Computed values

Formula	Case	Method	Remark	Result
non-crystalline AlNO (atomic ratio Al:N:O = 42.9:14.3:42.9)	interstitial lithium	HSE	this method missed its lab check in oxides; a learned potential made the glass; only 2 of 6 sites gave a value	standard deviation over sites of the vertical level above valence band (charge 0 to +1) 0.05 eV
non-crystalline SiNO (atomic ratio Si:N:O = 36.4:18.2:45.5)	osmium dopant on a silicon site	HSE	this method missed its lab check in oxides; a learned potential made the glass; HSE06 spreads holes too much in silica; often inside a band	standard deviation over sites of the vertical level above valence band (charge +1 to +2) 0.08 eV; standard deviation over sites of the vertical level above valence band (charge -1 to -2) 0.48 eV